Computed values

Compound, Symmetry, Theory, Result
LaIr₂Al₃, "C2/m, monoclinic", DFT-r2SCAN, "electrons per atom (filled shells, Al 3p) 2.1; band centre from the Fermi level (filled shells, Al 3p) -3.71 eV"
CeYb(PO₄)₂, "C2, monoclinic", r²SCAN+U, "electrons per atom (filled shells, Ce 5d) 1.1; band centre from the Fermi level (filled shells, Ce 5d) -5.13 eV; electrons per atom (filled shells, Ce 4f) 1.2; band centre from the Fermi level (filled shells, Ce 4f) -0.44 eV; electrons per atom (filled shells, Yb 5d) 1.0; band centre from the Fermi level (filled shells, Yb 5d) -5.11 eV"